{"formula": "Lu₃Ba₄NaH₆O₆", "sg": "P2₁/c, monoclinic", "xc": "HSEsol", "conventional cell volume [Å³]": 634.4, "number of formula units Z": 2}
{"formula": "CoCuBa₂N₂", "sg": "P2₁/c, monoclinic", "xc": "r2SCAN meta-GGA", "unit cell volume [Å³]": 995.0, "number of formula units Z": 8, "volume per atom [Å³]": 20.73}
{"formula": "Ni₂CuO₄", "sg": "Fd3̄m, cubic", "xc": "r2SCAN meta-GGA", "unit-cell volume [Å³]": 533.7, "number of formula units Z": 8}
{"formula": "CdZnO₂", "sg": "P4/mmm, tetragonal", "xc": "SevenNet-0 (machine-learned potential)", "volume of the conventional unit cell [Å³]": 48.43, "number of formula units Z": 1, "volume per atom [Å³]": 12.11}
{"formula": "Ga₃In₂PAs₄", "sg": "R3m, rhombohedral", "xc": "PET-MAD-S 1.6 (machine-learned potential)", "unit cell volume (hexagonal axes) [Å³]": 736.2, "number of atoms in the cell": 30}
{"formula": "BiAgCs₂I₅Br", "sg": "I4mm, tetragonal", "xc": "r2SCAN meta-GGA", "unit-cell volume (Z = 2) [Å³]": 867.2, "volume per atom [Å³]": 43.36}
{"formula": "CdMgSi₂As₄", "sg": "I4̄, tetragonal", "xc": "DFT (PBEsol)", "cell volume V [Å³]": 375.4, "number of formula units Z": 2}
{"formula": "Pb3TiO6", "sg": "Pm", "xc": "r2SCAN meta-GGA", "volume of the conventional unit cell (Z = 2) [Å³]": 298.0, "volume per atom [Å³]": 14.90}
{"formula": "InZn₃CuS₅", "sg": "P1, triclinic", "xc": "HSE06 hybrid DFT", "volume of the conventional unit cell [Å³]": 412.2, "number of formula units Z": 2}
{"formula": "YbS₂", "sg": "Fddd, orthorhombic", "xc": "r2SCAN+D4", "volume of the unit cell [Å³]": 499.7, "number of formula units Z": 8}
{"formula": "GeTeO₅", "sg": "P2₁, monoclinic", "xc": "r2SCAN meta-GGA", "unit-cell volume (14 atoms) [Å³]": 192.9, "volume per atom [Å³]": 13.78}
{"formula": "AlZr", "sg": "Pnma, orthorhombic", "xc": "DFT (PBEsol)", "unit-cell volume (Z = 4) [Å³]": 151.7}
{"formula": "Rh₂SrSe₄", "sg": "P6̄, hexagonal", "xc": "r2SCAN meta-GGA", "volume of the unit cell (21 atoms) [Å³]": 443.5, "volume per atom [Å³]": 21.12}
{"formula": "Cu₇Si", "sg": "Fm3̄m, cubic", "xc": "GFN1-xTB (tight binding)", "unit-cell volume (32 atoms) [Å³]": 445.5, "volume per atom [Å³]": 13.92}
{"formula": "marcasite-type FeSe2", "sg": "Pnnm", "xc": "r2SCAN+D3", "unit cell volume (Z = 2) [Å³]": 97.14}
{"formula": "YAl3O6", "sg": "C2/c", "xc": "r2SCAN meta-GGA", "unit-cell volume (Z = 4) [Å³]": 426.4}